{"compound": "NiO2", "space_group": "P63mc", "system": "isolated sheet, 4 layers", "method": "rVV10", "energy of cleavage [J m-2]": 0.47}
{"compound": "SbGaTe3", "space_group": "P21/m", "system": "isolated sheet, 2 layers", "method": "r2SCAN+D3(BJ)", "energy of cleavage [J m-2]": 0.28}
{"compound": "In3Ga3SeTe5", "space_group": "Cm", "system": "isolated sheet, 1 layer", "method": "r2SCAN+D4", "energy of cleavage [J m-2]": 0.21}
{"compound": "CdSn2I6", "space_group": "C2/m", "system": "sheet, 1 layer", "method": "HSE06+D3", "energy of cleavage [J m-2]": 0.12}